1. Na2LiRhCl6 (space group R3): DFT (r2SCAN) volume of the unit cell (hexagonal axes, 30 atoms) 709.0 Å³
2. RuCoIrPtSi8 (space group Pmm2): DFT (r2SCAN) volume of the unit cell (12 atoms) 174.2 Å³, volume per atom 14.51 Å³